When VRhAs (Pnma, orthorhombic) is calculated with DFT-r2SCAN, the mean phonon frequency (V) is 194 cm-1, the mean phonon frequency (Rh) is 172 cm-1 and the mean phonon frequency (As) is 210 cm-1.